Calculated properties

| Crystal | Space group | Theory | Remark | Result |
|---|---|---|---|---|
| VTiSi2 | #65 | PBEsol | - | cell volume 106.9 Å³; number of atoms in the cell 8; volume per atom 13.36 Å³ |
| Ti6Sn2As | P-62m | HSEsol | - | volume of the unit cell 155.1 Å³; number of formula units Z 1; volume per atom 17.23 Å³ |
| Pb2SiO5 | #15 | r²SCAN | - | cell volume V 447.7 Å³; number of atoms in the cell 32; volume per atom 13.99 Å³ |
| Y2Au4CdIn | #123 | r²SCAN | - | cell volume (Z = 1) 167.0 Å³; volume per atom 20.87 Å³ |
| SnHgS2 | #5 | r²SCAN | doubtful: it relaxed to a cell whose proportions differ from the given one's by over 8% | cell volume V 203.1 Å³; number of atoms in the cell 8 |
| Tl3Er3US8 | #166 | r²SCAN+rVV10 | - | cell volume V (hexagonal axes, Z = 3) 1214 Å³ |
| Ba2GeO4 | I4/mmm | PBEsol | - | unit cell volume 206.5 Å³; number of formula units Z 2 |
| Ba3CaPt | Pm-3m | r²SCAN | - | volume of the unit cell (5 atoms) 248.2 Å³ |